Simulation summary

| Formula | Space group | Theory | Result |
|---|---|---|---|
| Fe4Pd3Pt2 | Imm2 | EAM (force field) | unit cell volume (18 atoms) 236.7 Å³ |
| Ta2W3CrN6 | C2/m | DFT (PBEsol) | unit cell volume (24 atoms) 237.1 Å³; volume per atom 9.880 Å³ |
| Ir7Si4 | R-3m | DFT (r2SCAN) | unit cell volume (hexagonal axes, 33 atoms) 476.5 Å³ |
| FeCo4PdPt5Cu | Pm | DFT (PBEsol) | cell volume V 156.7 Å³; number of atoms in the cell 12; volume per atom 13.06 Å³ |